First-principles data

When Al2TeO6 in P-31m, trigonal is calculated with r2SCAN+rVV10, the magnetic moment per formula unit is 0.00 μB.

We ran DFT-r2SCAN on Hf2Fe3Ge in R-3m, rhombohedral and found that its magnetic moment per formula unit is 4.46 μB.

When Hf5Fe4Zn in P4/mmm is calculated with DFT-r2SCAN, the magnetic moment per formula unit is 0.00 μB.

When BiCuTe2 in P3m1, trigonal is calculated with DFT-PBE, the magnetic moment per formula unit is 0.00 μB.

When Sr2TeBr2 in R-3m, rhombohedral is calculated with r2SCAN+rVV10, the magnetic moment per formula unit is 0.00 μB.

When La5Os3CoO16 in P-1, triclinic is calculated with PBE+U, the magnetic moment per formula unit is 0.00 μB.

When LuBiB15C11N15H26Te3 in P1, triclinic is calculated with r2SCAN+rVV10, the magnetic moment per formula unit is 0.00 μB.

When Li4Cu2S3 in P-1, triclinic is calculated with DFT-r2SCAN, the magnetic moment per formula unit is 0.00 μB.

When Cr5Mn4 in I4/mmm, tetragonal is calculated with DFT-r2SCAN, the magnetic moment per formula unit is 0.00 μB.

We ran DFT-r2SCAN on AlB in R-3m, rhombohedral and found that its magnetic moment per formula unit is 0.00 μB.

We ran DFT-r2SCAN on ZrN (zirconium(III) nitride) in P63/mmc, hexagonal and found that its magnetic moment per formula unit is 0.00 μB.

When Lu2Ni3Si in P63/mmc is calculated with DFT-PBE, the magnetic moment per formula unit is 0.00 μB.

When GdPd2Si in Pnma is calculated with DFT-PBEsol, the magnetic moment per formula unit is 7.10 μB.

When cubic spinel manganomanganic oxide is calculated with DFT-PBE (remark: another spin order may be lower), the magnetic moment per formula unit is 2.92 μB.

We ran r2SCAN+rVV10 on γ-dinickel orthosilicate (remark: other calculations of this phase find no net moment) and found that its magnetic moment per formula unit is 4.00 μB.

We ran DFT-PBE on Sr3Al2Sn2 in Immm, orthorhombic and found that its magnetic moment per formula unit is 0.00 μB.

We ran r2SCAN+rVV10 on TlGd2CuSe4 in Cmcm, orthorhombic and found that its magnetic moment per formula unit is 0.00 μB.

When CaPtMnSi2 in I-4m2, tetragonal is calculated with DFT-PBEsol (remark: another spin order may be lower), the magnetic moment per formula unit is 1.38 μB.

We ran WC on MgSc2Co in P4/mmm and found that its magnetic moment per formula unit is 0.49 μB.

We ran vdW-DF2 on VPtSe2Te2 in P2/m, monoclinic (remark: another spin order may be lower) and found that its magnetic moment per formula unit is 1.60 μB.

When Ti4N3 in I4132, cubic is calculated with DFT-r2SCAN, the magnetic moment per formula unit is 0.00 μB.

When cubic triuranium silicide is calculated with DFT-PBE, the magnetic moment per formula unit is 0.00 μB.

When awaruite (FeNi3) is calculated with DFT-PBE, the magnetic moment per formula unit is 4.73 μB.

When Ba3SnS4 in R3m, rhombohedral is calculated with r2SCAN+rVV10, the magnetic moment per formula unit is 0.00 μB.